compound	space group	method	result
Cd3Zn2S2Te3	Imm2	Stillinger-Weber (force field)	conventional cell volume 552.7 Å³; number of formula units Z 2
Al2BiAs	P-4m2, tetragonal	SevenNet-l3i5 (machine-learned potential)	volume of the unit cell 115.8 Å³; number of formula units Z 1; volume per atom 28.95 Å³